{"compound": "IrRu₃Sc₂", "space_group": "R3̄m", "system": "on the lattice of Sc2Fe3Ir", "method": "PBEsol+DMFT", "long-time d-shell moment in the paramagnet (maximum over sites) [Bohr magnetons]": 0.100, "maximum equal-time d-shell moment [Bohr magnetons]": 1.516, "mass enhancement factor": 1.121}
{"compound": "CaMg2Ga2N4", "space_group": "Cm", "method": "r²SCAN", "crystal density [g cm⁻³]": 4.20, "energy above the convex hull of competing phases [meV per atom]": 14, "energy of cohesion [eV atom⁻¹]": 4.20}
{"compound": "GaMg₂CuS₄", "space_group": "I4̄2m", "method": "r²SCAN", "largest longitudinal component of the piezoelectric stress tensor in any direction [C/m²]": 0.28, "piezoelectric coefficient d33 maximized over crystal orientation [pC/N]": 3.9, "largest shear piezoelectric modulus d [pC/N]": 7.8, "magnitude of the hydrostatic piezoelectric strain constant [pC/N]": 0.0, "maximum g33 over all directions [mV m/N]": 55.8, "largest squared thickness coupling factor [%]": 1.0}
{"compound": "CoAgCuCa₂O₂S₂", "space_group": "I4̄m2", "method": "PBEsol+SOC", "calculated band gap [eV]": 0.00}
{"compound": "Zn₇Ru₉Sb₈", "space_group": "Fm3̄m", "method": "r²SCAN", "mean net atomic charge of Ru from Bader analysis [e]": -0.50, "mean net atomic charge of Zn from Bader analysis [e]": 0.38, "mean net atomic charge of Sb from Bader analysis [e]": 0.23}
{"compound": "ScPt5Sb", "space_group": "P4/mmm", "method": "r²SCAN", "mean net atomic charge of Sc from Bader analysis [e]": 1.74, "mean net atomic charge of Pt from Bader analysis [e]": -0.53, "mean net atomic charge of Sb from Bader analysis [e]": 0.89}
{"compound": "Ga₂Cd₅Se₈", "space_group": "I4̄m2", "method": "r²SCAN", "non-SOC r2SCAN band gap [eV]": 1.33}
{"compound": "Sn₂Ru", "space_group": "I4/mcm", "system": "3d5/2 core orbital of tin", "method": "HSE06", "core-electron binding energy (CEBE) measured from the Fermi level [eV]": 482.18}
{"compound": "RuZr₇Ba₁₆O₃₂", "space_group": "P4/mmm", "method": "r²SCAN0", "remark": "the magnetic order is undecided", "maximum magnetic moment on an individual atom [Bohr magnetons]": 1.18, "μ0M [T]": 0.03}
{"compound": "Rh₉VTa₂", "space_group": "P4/mmm", "method": "r²SCAN", "average interband contribution to Im(ε) in the 800–2500 nm range": 43}
{"compound": "TiGaAsO₆", "space_group": "P3̄1c", "method": "r²SCAN+rVV10", "total magnetic moment per atom [μ_B/atom]": 0.00}
{"compound": "ordered Hg₀.₅Zn₀.₅Se", "space_group": "I4̄2d", "method": "r²SCAN+rVV10", "shear modulus G [GPa]": 20.1, "tensile modulus [GPa]": 54.3, "Poisson coefficient": 0.35, "crystal density [g cm⁻³]": 6.92, "B [GPa]": 60.4, "universal anisotropy": 1.1}
{"compound": "Ca2MnPt4Ga3", "space_group": "P-4m2", "method": "r²SCAN", "highest spin moment in any atom-centred sphere [Bohr magnetons]": 3.98}
{"compound": "Fe₃VAs₄", "space_group": "Pm", "method": "r²SCAN + SOC", "magnetic polarization J (spin only) [T]": 0.30}
{"compound": "AlGa₂PdCa", "space_group": "Imm2", "method": "r²SCAN", "remark": "metallic, and in good metals electrons carry most of the heat", "K/G": 2.37, "compressional wave velocity [km s⁻¹]": 4.78, "S-wave velocity VS [km s⁻¹]": 2.48, "vm [km s⁻¹]": 2.78, "Debye temperature (ΘD) [K]": 309, "minimum lattice contribution to the thermal conductivity [W m⁻¹ K⁻¹]": 0.76}
{"compound": "CaLa2Pt", "space_group": "R3m", "method": "r²SCAN", "mean atomic volume [Å³ per atom]": 38.0}